First-principles data

With GGA-PBEsol, we obtain for GaAl3P2As2 (Pmm2) a shear modulus (Hill average) of 43.62 GPa, a Young's modulus (Hill average) of 110.4 GPa, a Poisson's ratio (Hill average) of 0.266, a Vickers hardness (empirical estimate) of 6.586 GPa and a longitudinal speed of sound in a polycrystal of 6.266 km/s.
Calculations on Y3Ca3N5 (P-1) with r²SCAN yield an elastic constant (C44) of 64.9 GPa, an elastic constant (C55) of 58.6 GPa, an elastic constant (C66) of 57.9 GPa, an elastic constant (C14) of -6.9 GPa, an elastic constant (C15) of 1.3 GPa and an elastic constant (C16) of -5.6 GPa.
Calculations on N_O-Ge_La in A-lanthanum oxide with HSE (remark: Ge_La–N_O(+6) may not be converged; Ge_La–N_O(+5) may not be converged) yield a transition level above valence band (+6/+5) of 1.32 eV and a transition level below conduction band (+6/+5) of 3.99 eV.
Calculations on MgPuBr4 (P2/m) with r2SCAN+rVV10 yield an energy above hull of 53 meV/atom, a cohesive energy of 3.63 eV/atom, a density of 5.48 g/cm³ and a formation energy with spin-orbit coupling of -1.666 eV/atom.
With r²SCAN, we obtain for Ta2CAs (R3m) a wavelength (dip in reflectance) of 640 nm and a reflectance (dip in reflectance) of 44 %.
With r²SCAN, we obtain for Ag2LaSi2 (I4/mmm) a states at the Fermi level of 0.25 per eV per atom.
Calculations on amorphous Si54Ca27La19 oxide with r2SCAN+rVV10 (remark: a learned potential made the glass) yield a density of 3.556 g/cm³, a Young's modulus of 74.388 GPa, a mean coordination of the cations of 5.204, a mean bond length of 2.110 Å and a formation energy of -3.284 eV/atom.
With HSE06 + spin-orbit coupling, we obtain for free holes in AlGa2N3 (Imm2) a Seebeck coefficient at 300 K (doping 1e+18 per cm³) of 605 μV/K, a Seebeck coefficient at 300 K (doping 1e+19 per cm³) of 409 μV/K, a Seebeck coefficient at 300 K (doping 1e+20 per cm³) of 233 μV/K and a Seebeck coefficient at 300 K (doping 1e+21 per cm³) of 101 μV/K.
Calculations on Hf2S (P63/mmc) with GGA-PBEsol yield a density of states within about 0.4 eV of the Fermi level of 0.471 states/eV per atom.
With r²SCAN, we obtain for Ir substituting for Ru in Na4RuH6 (R-3c) (1 in 4) a substitution energy of 0.37 eV.
Calculations on K4FrF5 (C2/m) with r²SCAN yield a mean Bader charge (Fr) of 0.90 e, a mean Bader charge (K) of 0.88 e and a mean Bader charge (F) of -0.88 e.
With r²SCAN, we obtain for ZnCo4Hf5 (P4/mmm) a plasma frequency of 2.75 eV, a rms Fermi velocity of 3.46 ×10⁵ m/s, a resistivity times mean free path of 26.4 ×10⁻¹⁶ Ω m², a lowest plasma frequency of 0.79 eV, a highest plasma frequency of 3.32 eV and a resistivity times mean free path along best axis of 18.5 ×10⁻¹⁶ Ω m².
Calculations on Ba2Zn2As2O (C2/m) with r²SCAN yield a rms displacement along one axis at 0 K (Ba) of 0.040 Å, a rms displacement along one axis at 0 K (Zn) of 0.047 Å, a rms displacement along one axis at 0 K (As) of 0.043 Å and a rms displacement along one axis at 0 K (O) of 0.067 Å.
Calculations on Pt2SrBa3O9 (P-3m1) with r²SCAN yield a mean Bader charge (Ba) of 1.60 e, a mean Bader charge (Sr) of 1.57 e, a mean Bader charge (Pt) of 1.81 e and a mean Bader charge (O) of -1.11 e.
With r²SCAN, we obtain for AuNiF (Cmc2_1) a log moment slope with log volume of 0.17 and a hydrostatic bulk modulus of 80.2 GPa.
Calculations on RhRuV (P6_3/mmc) with r²SCAN yield a magnetic moment of 0.00 μB per atom.
With LDA, we obtain for Ag2Ca2SeTeF2 (P4mm) (remark: doubtful) a hole mass (harmonic mean over directions) of 0.705 m_e.
Calculations on AgLa5Se8 (I-4) with r2SCAN+rVV10 yield an electron mass (in the ab plane) of 0.68 m_e and an electron mass (along c) of 1.4 m_e.
With GGA-PBEsol, we obtain for Al_Co in CoFe6Ge (P4/mmm) (1 in 4) a substitution energy of -0.91 eV.
With r²SCAN, we obtain for AlCoFe7Nb3 (P3m1) a quadrupole coupling size (Al) of 0.620 MHz and a highest NQR line (Al) of 0.186 MHz.
With r2SCAN+U+rVV10, we obtain for CsYCoCl6 (C2) a volume of 32.4 Å³ per atom.
Calculations on CoGeO3 (C2/c) (at 300 K) with r2SCAN+U yield a median free path (heat carriers) of 66 nm, a median speed (heat carriers) of 3.3 km/s and a median lifetime (heat carriers) of 16 ps.
With HSE, we obtain for Zr2LiN3 (Cmcm) a lattice thermal conductivity along a at 300 K by the Boltzmann equation in HSE06 of 10.86 W/(m K), a lattice thermal conductivity along b at 300 K by the Boltzmann equation in HSE06 of 10.04 W/(m K), a lattice thermal conductivity along c at 300 K by the Boltzmann equation in HSE06 of 20.99 W/(m K), a free path beyond which half of the heat is carried at 300 K by the Boltzmann equation in HSE06 of 72.1 nm, a mean lattice thermal conductivity with one isotope of each element at 300 K by the Boltzmann equation in HSE06 of 14.21 W/(m K) and a share of the heat-carrying phonons' scattering that is by four-phonon collisions at 300 K by the Boltzmann equation in HSE06 of 9.4 %.
With r2SCAN+U, we obtain for Hf3W2(PO4)6 (R3) a largest atomic moment of 1.62 μB, a magnetisation of 0.00 T and a lead of parallel spins over the best other order of -45 meV per magnetic atom.